{"formula": "hexagonal ZrCoC", "sg": "P6̄2m, No. 189", "case": "(101̄0) surface, d_slab = 20.6 Å", "xc": "DFT-HSE06", "remark": "doubtful: the cells may be in different spin or electronic states, so their differences needn't come from the stated change", "net moment [μB per atom]": 0.4}
{"formula": "tetragonal Hf₁₁MoN₁₆", "sg": "P4̄, No. 81", "xc": "r²SCANh", "net moment [μB per atom]": 0.0}
{"formula": "hexagonal Nb₃VTe₈", "sg": "P6̄m2, No. 187", "xc": "rVV10", "net moment [μB per atom]": 0.1}
{"formula": "tetragonal Cs₂TaAt₆", "sg": "I4/mmm, No. 139", "xc": "r²SCAN+rVV10", "net moment [μB per atom]": 0.0}
{"formula": "monoclinic SbAsTe₃", "sg": "C2/m, No. 12", "xc": "r²SCAN+rVV10", "net moment [μB per atom]": 0.0}
{"formula": "Ni37O40", "sg": "I4/mmm", "xc": "r²SCAN+U", "net moment [μB per atom]": 0.0}
{"formula": "rhombohedral Na₃Y₄AgSe₂S₆", "sg": "R3̄m, No. 166", "xc": "DFT-r2SCAN", "net moment [μB per atom]": 0.0}
{"formula": "tetragonal MnPdNi₄", "sg": "P4mm, No. 99", "xc": "DFT-PBEsol", "net moment [μB per atom]": 1.0}
{"formula": "IrCu", "sg": "Pm-3m", "xc": "revTPSS", "net moment [μB per atom]": 0.4}
{"formula": "tetragonal Ca₂YTe₃", "sg": "P4/nmm, No. 129", "xc": "r²SCAN+rVV10", "net moment [μB per atom]": 0.0}
{"formula": "KLiF2", "sg": "P4/nmm", "xc": "r²SCAN+rVV10", "net moment [μB per atom]": 0.0}
{"formula": "tetragonal LiBaP", "sg": "P4/nmm, No. 129", "xc": "DFT-HSE06", "net moment [μB per atom]": 0.0}
{"formula": "orthorhombic Fe₂Pd₇", "sg": "Fmmm, No. 69", "xc": "DFT-r2SCAN", "net moment [μB per atom]": 1.0}
{"formula": "orthorhombic Ca₂RhO₃", "sg": "Immm, No. 71", "xc": "DFT-r2SCAN", "net moment [μB per atom]": 0.2}
{"formula": "cubic Sr₃NiO₄", "sg": "Pm3̄m, No. 221", "xc": "DFT-HSE06", "remark": "not the ground state", "net moment [μB per atom]": 0.2}
{"formula": "monoclinic PdAuTe₄", "sg": "P2/m, No. 10", "xc": "DFT-r2SCAN", "net moment [μB per atom]": 0.0}